CaYSc2Se4 [P2/m] by r²SCAN → distance to the convex hull 42 meV atom⁻¹, atomisation energy per atom 5.01 eV atom⁻¹, density of states at the Fermi level 0.53 per eV per atom, γ_bare 10.08 mJ/(mol K²), volumetric mass density 4.95 g/cc
PtAuZn [P2/m, #10] by r²SCAN → distance to the convex hull 83 meV atom⁻¹, atomisation energy per atom 3.86 eV atom⁻¹, density of states at the Fermi level 0.22 per eV per atom, γ_bare 1.59 mJ/(mol K²), volumetric mass density 16.45 g/cc, DFT+SOC formation energy -0.323 eV atom⁻¹
Mg3Au4 [R-3, #148] by r²SCAN → distance to the convex hull 9 meV atom⁻¹, atomisation energy per atom 3.23 eV atom⁻¹, density of states at the Fermi level 0.27 per eV per atom, γ_bare 4.41 mJ/(mol K²), volumetric mass density 11.64 g/cc, DFT+SOC formation energy -0.551 eV atom⁻¹
Y3Ir3In2Sn [Amm2, #38] by r²SCAN → distance to the convex hull 2 meV atom⁻¹, atomisation energy per atom 5.48 eV atom⁻¹, density of states at the Fermi level 0.64 per eV per atom, γ_bare 13.59 mJ/(mol K²), volumetric mass density 10.37 g/cc, DFT+SOC formation energy -0.823 eV atom⁻¹
ScZr2AlN [P4/mmm] by r²SCAN → distance to the convex hull 80 meV atom⁻¹, atomisation energy per atom 5.81 eV atom⁻¹, density of states at the Fermi level 0.63 per eV per atom, γ_bare 7.40 mJ/(mol K²), volumetric mass density 5.13 g/cc
RhRuNbO6 [P-31c, #163] by r²SCAN → distance to the convex hull 66 meV atom⁻¹, atomisation energy per atom 5.63 eV atom⁻¹, density of states at the Fermi level 0.30 per eV per atom, γ_bare 6.30 mJ/(mol K²), volumetric mass density 6.77 g/cc
Sc4IrPt5 [C2/m] by r²SCAN → distance to the convex hull 80 meV atom⁻¹, atomisation energy per atom 6.30 eV atom⁻¹, density of states at the Fermi level 0.36 per eV per atom, γ_bare 8.5 mJ/(mol K²), volumetric mass density 13.25 g/cc, DFT+SOC formation energy -1.104 eV atom⁻¹
NaCl-type neptunium monobismuthide (NpBi) by r2SCAN+rVV10 → distance to the convex hull 0.0 meV atom⁻¹, atomisation energy per atom 4.34 eV atom⁻¹, density of states at the Fermi level 0.18 per eV per atom, γ_bare 0.82 mJ/(mol K²), volumetric mass density 11.05 g/cc
La4SiSbTe2 [P2/m, #10] by r2SCAN+rVV10 → distance to the convex hull 9 meV atom⁻¹, atomisation energy per atom 5.25 eV atom⁻¹, density of states at the Fermi level 0.30 per eV per atom, γ_bare 5.60 mJ/(mol K²), volumetric mass density 5.98 g/cc, DFT+SOC formation energy -1.557 eV atom⁻¹
RbMnThSe3 [Cmcm] by r2SCAN+rVV10 → distance to the convex hull 62 meV atom⁻¹, atomisation energy per atom 4.66 eV atom⁻¹, density of states at the Fermi level 0.25 per eV per atom, γ_bare 3.48 mJ/(mol K²), volumetric mass density 5.76 g/cc, DFT+SOC formation energy -1.530 eV atom⁻¹
La6Sb3P2Te [C2/m, #12] by r2SCAN+rVV10 → distance to the convex hull 34 meV atom⁻¹, atomisation energy per atom 5.29 eV atom⁻¹, density of states at the Fermi level 0.22 per eV per atom, γ_bare 6.4 mJ/(mol K²), volumetric mass density 5.99 g/cc, DFT+SOC formation energy -1.678 eV atom⁻¹
MgGa6Al [P4/mmm, #123] by r²SCAN → distance to the convex hull 106 meV atom⁻¹, atomisation energy per atom 2.75 eV atom⁻¹, density of states at the Fermi level 0.35 per eV per atom, γ_bare 6.64 mJ/(mol K²), volumetric mass density 5.57 g/cc